First-principles data

RbNa3Ag2Bi2 (space group Pm) was studied in r²SCAN+rVV10, where its distance between the nearest silver and bismuth atoms equals 2.79 angstrom, its distance between the nearest sodium and bismuth atoms equals 3.23 angstrom, its nearest-neighbour spacing d(Na–Na) equals 3.42 angstrom and its distance between the nearest rubidium and silver atoms equals 3.47 angstrom.
SnZn<sub>2</sub>Ba<sub>2</sub>Si (space group P-6m2) was studied in r²SCAN, where its distance between the nearest zinc and silicon atoms equals 2.61 angstrom, its distance between the nearest zinc and tin atoms equals 2.61 angstrom and its distance between the nearest barium and zinc atoms equals 3.53 angstrom.